We ran r2SCAN on Y₂PdIn (P4/mmm, No. 123) and found that its E_hull is 40 meV per atom, its cohesive energy E_c is 4.44 eV atom⁻¹, its Fermi-level density of states is 0.49 per eV per atom, its bare electronic specific heat coefficient γ is 4.60 mJ/(mol K²) and its mass density is 6.89 g/cm^3. When LaMg7 (P-6m2) is calculated with r2SCAN, the E_hull is 130 meV per atom, the cohesive energy E_c is 1.96 eV atom⁻¹, the Fermi-level density of states is 0.67 per eV per atom, the bare electronic specific heat coefficient γ is 12.56 mJ/(mol K²) and the mass density is 2.51 g/cm^3. When Y₅Bi₂Sb₂ (Cmce, No. 64) is calculated with r2SCAN+rVV10, the E_hull is 45 meV per atom, the cohesive energy E_c is 4.71 eV atom⁻¹, the Fermi-level density of states is 0.52 per eV per atom, the bare electronic specific heat coefficient γ is 11.07 mJ/(mol K²), the mass density is 7.08 g/cm^3 and the ΔH_f (incl. SOC) is -1.101 eV atom⁻¹. When Ta₂NbPt (P4/mmm, No. 123) is calculated with PBEsol+DMFT, the electronic specific-heat coefficient γ is 9.060 mJ/(mol K²). We ran r2SCAN, harmonic on BeGe₂₀Si₁₀N₄₀ (Pm, No. 6) and found that its r2SCAN ratio of the top to the bottom of the first phonon gap (1 if gapless) is 1.02, its r2SCAN ZPE is 97.0 meV per atom and its S_vib(298 K, r2SCAN) is 909 J/(mol K). When Zn₂VN₃ (Cmc2₁, No. 36) is calculated with r2SCAN, harmonic, the r2SCAN ratio of the top to the bottom of the first phonon gap (1 if gapless) is 1.04, the r2SCAN ZPE is 71.8 meV per atom and the S_vib(298 K, r2SCAN) is 112.2 J/(mol K). When Er2CoGe2 (C2/m) is calculated with r2SCAN, the E_hull is 15 meV per atom, the Fermi-level density of states is 0.50 per eV per atom, the bare electronic specific heat coefficient γ is 5.85 mJ/(mol K²), the mass density is 9.39 g/cm^3 and the net non-4f magnetic moment is 0.00 μB per formula unit. We ran PBEsol+DMFT on the ScCoPdAl (110) surface (F4̄3m, No. 216) (slab thickness = 6.5 Å) and found that its electronic specific-heat coefficient γ is 9.916 mJ/(mol K²). We ran r2SCAN on Cs₂ScW₃O₁₂ (R3̄m, No. 166) and found that its E_hull is 85 meV per atom, its cohesive energy E_c is 5.98 eV atom⁻¹, its Fermi-level density of states is 0.42 per eV per atom, its bare electronic specific heat coefficient γ is 18.0 mJ/(mol K²), its mass density is 6.16 g/cm^3 and its ΔH_f (incl. SOC) is -2.445 eV atom⁻¹. We ran PBEsol+DMFT on TaRu₂In (Fm3̄m, No. 225) ([110], [001] shear strain component = +6.75%) and found that its electronic specific-heat coefficient γ is 0.820 mJ/(mol K²). We ran r2SCAN+U on CuMg₆CoO₈ (P4/mmm, No. 123) and found that its E_hull is 21 meV per atom, its Fermi-level density of states is 0.06 per eV per atom, its bare electronic specific heat coefficient γ is 2.2 mJ/(mol K²) and its mass density is 4.40 g/cm^3. When CdGaPS (R3m) is calculated with r2SCAN, the C_V at 50 K is 26.8 J/(mol K), the C_V at 100 K is 52.0 J/(mol K), the C_V at 200 K is 80.4 J/(mol K), the C_V at 298 K is 90.0 J/(mol K), the C_V at 600 K is 97.2 J/(mol K) and the C_V at 1000 K is 98.8 J/(mol K).